1. tetragonal OPYZn in P4/nmm: MACE-MPA-0 (machine-learned potential) unit cell volume (Z = 2) 134.0 Å³
2. Cd3GeO4 in P1: SevenNet-0 (machine-learned potential) volume of the conventional unit cell 138.7 Å³, number of formula units Z 1, volume per atom 17.34 Å³
3. tetragonal CuMn2Ni3 in P4/mmm: HSEsol (remark: doubtful: it relaxed to a cell whose proportions differ from the given one's by over 8%) cell volume V 70.73 Å³, number of formula units Z 1
4. PtAg in P63/mmc: r²SCAN unit cell volume (Z = 2) 64.16 Å³, volume per atom 16.04 Å³
5. hexagonal Pt2Si (diplatinum silicide) in P-62m: r²SCAN unit-cell volume 131.4 Å³, number of atoms in the cell 9, volume per atom 14.60 Å³
6. TiV2Cu in P4mm: r²SCAN unit cell volume 56.40 Å³, number of atoms in the cell 4
7. cubic Laves phase Cr2Ta: GGA-PBEsol unit cell volume (24 atoms) 323.0 Å³
8. CoAs2O6 in P-31m: TPSSh (remark: not the ground state) unit cell volume (9 atoms) 90.26 Å³
9. trigonal Cu2GaInO4 in P-3m1: r²SCAN volume of the unit cell 98.40 Å³, number of formula units Z 1
10. hexagonal Ni2SbZr in P6_3/mmc: MACE-MPA-0 (machine-learned potential) cell volume (Z = 2) 129.1 Å³
11. orthorhombic Mo4Sc2Si5 in Ibam: r²SCAN unit-cell volume (Z = 4) 667.5 Å³, volume per atom 15.17 Å³
12. CsInCl2 in Cmcm: PET-OMAD-S (machine-learned potential) volume of the conventional unit cell 542.0 Å³, number of formula units Z 4
13. rhombohedral BBa2InPd6 in R-3m: r²SCAN unit cell volume (hexagonal axes, 30 atoms) 617.1 Å³, volume per atom 20.57 Å³
14. monoclinic Hf2S2Se2Te2Zr in C2/m: rVV10 cell volume (Z = 2) 481.5 Å³
15. orthorhombic CCl2O3 in Amm2: optB86b-vdW volume of the unit cell 249.2 Å³, number of formula units Z 2, volume per atom 20.77 Å³
16. orthorhombic CoB (cobalt monoboride) in Pnma: r²SCAN volume of the unit cell (Z = 4) 60.48 Å³, volume per atom 7.560 Å³